Simulation summary

r2SCAN+rVV10 predicts that the (010) surface of triclinic Bi2AlSe2BrCl4 in P-1, no. 2 (outermost layer Cl, subsurface half a layer of Br and Bi) has a calculated gap at face of 1.47 eV.
r2SCAN+rVV10 gives tetragonal Rb3Cu2Br2Cl5 in I4/mmm, no. 139 a volume of 25.8 Å³/atom.
r²SCAN gives orthorhombic Mg4BeSe2Te3 in Imm2, no. 44 a lowest optical phonon at the zone centre (negative if imaginary) of 39.65 cm⁻¹.
r2SCAN+rVV10 predicts that amorphous Al-Na-Si-Zr-O (cation ratio Al:Na:Si:Zr = 36:31:17:16) (remark: a learned potential made the glass; this method failed its lab check; its conductivities tend to be low) has a Allen-Feldman thermal conductivity (600 K) of 1.00 W/(m K).
r²SCAN gives orthorhombic Rb2TiO3 in Cmce, no. 64 (T = 300 K) a lattice thermal conductivity (a) of 1.8 W/(m K), a lattice thermal conductivity (b) of 0.88 W/(m K) and a lattice thermal conductivity (c) of 0.90 W/(m K).
r²SCAN gives Fe-P-Ta glass (12 at.% P and 10 at.% Ta, balance Fe) (remark: a learned potential made the glass; this method failed its lab check) a vibrational thermal conductivity at 300 K of 0.72 W/(m K).
r²SCAN predicts that cubic LiHfRhPb in F-43m, no. 216 has a mean lattice thermal conductivity at 300 K of 7.271 W/(m K) and a mean lattice thermal conductivity at 300 K with a single isotope of each element of 7.342 W/(m K).
r2SCAN+rVV10 predicts that rhombohedral Zn2In2Se5 in R3m, no. 160 has an elastic constant (C11) of 90.4 GPa, an elastic constant (C12) of 40.3 GPa, an elastic constant (C13) of 30.5 GPa, an elastic constant (C33) of 85.9 GPa, an elastic constant (C44) of 12.9 GPa and an elastic constant (C14) of 0.4 GPa.
r²SCAN gives tetragonal Fe2CrCSn in P4/mmm, no. 123 a calculated band gap of 0.00 eV.
r2SCAN + spin-orbit coupling predicts that tetragonal ordered CdSe0.5S0.5 in P-4m2, no. 115 has a undoped Seebeck coefficient (a, 900 K) of -472 μV/K and a undoped Seebeck coefficient (c, 900 K) of -496 μV/K.
HSE gives monoclinic Ag3Rh(PO4)2 in C2/m, no. 12 a calculated band gap of 2.96 eV.
HSE gives SrLaInO4 in Pca21 a calculated band gap of 4.34 eV.